[MACE-MPA-0 (machine-learned potential)] In5GaP3Sb3 (P3m1, No. 156): cell volume = 362.2 Å³, number of atoms in the cell = 12
[LAK] Sc-Rh-Ni-Cu compound ScRhNiCu (F-43m, No. 216): cell volume (Z = 4) = 233.4 Å³, volume per atom = 14.59 Å³
[rev-vdW-DF2] LuOF (P4/nmm, No. 129): cell volume (6 atoms) = 76.86 Å³, volume per atom = 12.81 Å³
[GGA-PBEsol] Fe2NiSi (F-43m): cell volume (16 atoms) = 172.3 Å³, volume per atom = 10.77 Å³
[r2SCAN+rVV10] AgCl (F-43m): cell volume = 209.3 Å³, number of atoms in the cell = 8, volume per atom = 26.16 Å³
[r2SCAN+D3(BJ)] CCl4 (I-42m, No. 121): cell volume = 251.7 Å³, number of formula units Z = 2, volume per atom = 25.17 Å³
[GGA-PBEsol] Sr3SiO5 (P4/ncc, No. 130): cell volume = 515.9 Å³, number of atoms in the cell = 36, volume per atom = 14.33 Å³
[PET-MAD-S 1.6 (machine-learned potential)] gallium aluminum antimonide (Ga3Al2Sb5) (Imm2, No. 44): cell volume = 583.5 Å³, number of formula units Z = 2
[r2SCAN+D3(BJ)] BN (F-43m, No. 216): cell volume (8 atoms) = 46.67 Å³, volume per atom = 5.834 Å³
[r²SCAN] titanium molybdenum silicide (TiMoSi4) (Amm2, No. 38): cell volume (12 atoms) = 169.8 Å³
[GGA-PBEsol] lead tin selenide (Pb2SnSe3) (P-3m1, No. 164): cell volume = 166.0 Å³, number of atoms in the cell = 6
[r²SCAN] cesium lead bismuth sulfide (CsPbBiS3) (P3m1, No. 156): cell volume = 178.0 Å³, number of formula units Z = 1, volume per atom = 29.66 Å³
[r²SCAN] InGa2AlAs4 (I-42m): cell volume = 385.9 Å³, number of formula units Z = 2
[r²SCAN] NaTlMg6Se2S6 (Fm-3m, No. 225): cell volume = 1235 Å³, number of formula units Z = 4
[r²SCAN] Ta2NbSb5O16 (P-1, No. 2): cell volume = 324.5 Å³, number of formula units Z = 1, volume per atom = 13.52 Å³
[GGA-PBE] GeHfCSn (P3m1, No. 156): cell volume (Z = 1) = 79.78 Å³
[optB86b-vdW] V-Mn-Al compound VMnAl2 (F-43m, No. 216): cell volume = 204.5 Å³, number of formula units Z = 4
[r²SCAN] Fe-Pt compound FePt (R-3m, No. 166): cell volume (hexagonal axes) = 83.82 Å³, number of atoms in the cell = 6, volume per atom = 13.97 Å³
[GGA-PBEsol] cadmium zinc selenide (CdZnSe2) (Pmn2_1, No. 31): cell volume = 200.6 Å³, number of atoms in the cell = 8, volume per atom = 25.07 Å³
[GGA-PBEsol] Pd-Ag-Zn compound Pd3AgZn (C2/m, No. 12): cell volume = 292.7 Å³, number of formula units Z = 4
[MACE-MPA-0+D3(BJ) (machine-learned potential)] Hf3PtS3Se5 (P3m1, No. 156): cell volume = 269.7 Å³, number of atoms in the cell = 12
[r²SCAN] Ga3B2NP4 (R3m): cell volume (hexagonal axes, Z = 3) = 446.7 Å³
[r²SCAN] MgZn2-type Mg2Eu: cell volume = 350.9 Å³, number of atoms in the cell = 12, volume per atom = 29.24 Å³
[GGA-PBEsol] YB3C3 (R3m, No. 160): cell volume (hexagonal axes, 21 atoms) = 201.7 Å³
[SevenNet-l3i5 (machine-learned potential)] ScAlO3 (R32): cell volume (hexagonal axes) = 310.2 Å³, number of formula units Z = 6, volume per atom = 10.34 Å³
[PET-OMat-S (machine-learned potential)] Ta-In-Ga compound Ta4InGa (C2/m, No. 12): cell volume = 219.9 Å³, number of formula units Z = 2
[HSE] Pd-Al compound Pd2Al (C2/m, No. 12): cell volume = 176.8 Å³, number of formula units Z = 4
[optPBE-vdW] Ta-Pd compound Ta5Pd (Cmmm, No. 65): cell volume = 213.4 Å³, number of formula units Z = 2, volume per atom = 17.78 Å³
[MACE-MPA-0 (machine-learned potential)] gallium aluminum oxide (GaAlO3) (Cm, No. 8): cell volume (Z = 4) = 205.6 Å³
[GGA-PBEsol] calcium copper nickel silicide (Ca4CuNi3Si8) (C2/m, No. 12): cell volume = 546.1 Å³, number of formula units Z = 2, volume per atom = 17.07 Å³
[r2SCAN+rVV10] Rh (P6_3/mmc, No. 194): cell volume (4 atoms) = 54.42 Å³, volume per atom = 13.61 Å³
[PET-MAD-S 1.6 (machine-learned potential)] δ-SnAu (P6_3/mmc, No. 194): cell volume (Z = 2) = 91.90 Å³